First-principles data

Compound & Functional & Result \\
\hline
zinc blende gallium nitride & PET-OMAD-S (machine-learned potential) & volume of the conventional unit cell 91.07 Å³; number of atoms in the cell 8 \\
B3 zinc oxide & PET-OMat-S (machine-learned potential) & unit cell volume (8 atoms) 99.17 Å³ \\